First-principles data

Q: What does r²SCAN give for TiMo2Al [F-43m]?
A: The shear elastic modulus is 45.5 GPa, the tensile modulus is 126 GPa, the Poisson's ratio ν is 0.39, the crystal density is 7.14 g/cm^3, the bulk modulus of elasticity is 193 GPa and the universal anisotropy factor AU is 6.7.

Task: estimate the r²SCAN result for LiYbPb [P-6m2].
Answer: shear elastic modulus 34 GPa and tensile modulus 79 GPa

Task: estimate the r²SCAN result for hexagonal Mn3Ge [P63/mmc].
Answer: shear elastic modulus 61 GPa

Task: estimate the r²SCAN result for YFeNi [Imma].
Answer: shear elastic modulus 47.0 GPa, tensile modulus 122 GPa, Poisson's ratio ν 0.30, crystal density 7.00 g/cm^3, bulk modulus of elasticity 102 GPa and universal anisotropy factor AU 0.33

Q: What does r2SCAN+U give for NaNdFeWO6 [P21]?
A: The shear elastic modulus is 53.7 GPa, the tensile modulus is 142 GPa, the Poisson's ratio ν is 0.32, the crystal density is 6.89 g/cm^3, the bulk modulus of elasticity is 132 GPa and the universal anisotropy factor AU is 0.17.

Task: estimate the r²SCAN result for Ba2RhPdGe [P4/nmm].
Answer: shear elastic modulus 16.3 GPa, tensile modulus 43.1 GPa, Poisson's ratio ν 0.32, crystal density 6.30 g/cm^3, bulk modulus of elasticity 38.9 GPa and universal anisotropy factor AU 2.4

Task: estimate the r²SCAN result for YIrAl2 [Cmcm].
Answer: shear elastic modulus 49.2 GPa, tensile modulus 127 GPa, Poisson's ratio ν 0.29, crystal density 7.30 g/cm^3, bulk modulus of elasticity 98.5 GPa and universal anisotropy factor AU 0.85

Q: What does r²SCAN give for CaZn2As2 [P-3m1]?
A: The shear elastic modulus is 41.1 GPa, the tensile modulus is 102 GPa, the Poisson's ratio ν is 0.24, the crystal density is 5.12 g/cm^3, the bulk modulus of elasticity is 65.0 GPa and the universal anisotropy factor AU is 0.33.
In experiments on CaZn2As2 (P-3m1), the density is 5.06 g/cm³ (CaAl2Si2 type, X-ray density, X-ray diffraction).

Q: What does r2SCAN+rVV10 give for RbErS2 [R-3m]?
A: The shear elastic modulus is 32 GPa and the tensile modulus is 79 GPa.

Task: estimate the r²SCAN result for Cu2MgO4 [Cmcm].
Answer: shear elastic modulus 87.5 GPa, tensile modulus 227 GPa, Poisson's ratio ν 0.30, crystal density 5.59 g/cm^3, bulk modulus of elasticity 186 GPa and universal anisotropy factor AU 0.67

Q: What does r²SCAN give for NiZnSi [P4/nmm]?
A: The shear elastic modulus is 47.8 GPa, the tensile modulus is 128 GPa, the Poisson's ratio ν is 0.34, the crystal density is 6.39 g/cm^3, the bulk modulus of elasticity is 125 GPa and the universal anisotropy factor AU is 0.45.

Q: What does r²SCAN give for ZrNi3Zn9 [C2/m]?
A: The shear elastic modulus is 64.6 GPa, the tensile modulus is 166 GPa, the Poisson's ratio ν is 0.29, the crystal density is 8.06 g/cm^3, the bulk modulus of elasticity is 129 GPa and the universal anisotropy factor AU is 0.50.

Q: What does r²SCAN give for Y2Cu4AuGa3 [P-4m2]?
A: The shear elastic modulus is 27.5 GPa, the tensile modulus is 76.0 GPa, the Poisson's ratio ν is 0.38, the crystal density is 8.11 g/cm^3, the bulk modulus of elasticity is 107 GPa and the universal anisotropy factor AU is 0.70.

Q: What does r²SCAN give for BaPtSn2 [Cmcm]?
A: The shear elastic modulus is 21.5 GPa, the tensile modulus is 57.4 GPa, the Poisson's ratio ν is 0.34, the crystal density is 8.58 g/cm^3, the bulk modulus of elasticity is 55.8 GPa and the universal anisotropy factor AU is 1.8.

Task: estimate the r²SCAN result for Zr [Ibam].
Answer: shear elastic modulus 28.5 GPa, tensile modulus 77.3 GPa, Poisson's ratio ν 0.36, crystal density 6.46 g/cm^3, bulk modulus of elasticity 88.5 GPa and universal anisotropy factor AU 1.3
In experiments on Zr (P63/mmc), the shear modulus is 34 GPa (polycrystal), the Poisson's ratio is 0.33 (298 K, crystal bar), the density is 6490 kg/m³ (343 K) and the bulk modulus is 89 GPa. In experiments on Zr (hcp, P63/mmc), the Young's modulus is 96 GPa.

Task: estimate the r²SCAN result for BaPd4Ga6 [P-6m2].
Answer: shear elastic modulus 36.3 GPa, tensile modulus 97.4 GPa, Poisson's ratio ν 0.34, crystal density 8.28 g/cm^3, bulk modulus of elasticity 102 GPa and universal anisotropy factor AU 0.06